DFT results

- Mg2SnO4 [Pbam], temperature: 300: HSE06 lattice thermal conductivity along c at 300 K by the Boltzmann equation in HSE06 12.08 W/(m K)
- Mg2GeO4 [Imma], temperature: 300: HSE06 lattice thermal conductivity along c at 300 K by the Boltzmann equation in HSE06 17.38 W/(m K)
- MoY6O12 [R-3], temperature: 300: HSE06 lattice thermal conductivity along c at 300 K by the Boltzmann equation in HSE06 3.76 W/(m K)
- RbV3O8 [P21/m], temperature: 300: HSE06 lattice thermal conductivity along c at 300 K by the Boltzmann equation in HSE06 0.49 W/(m K)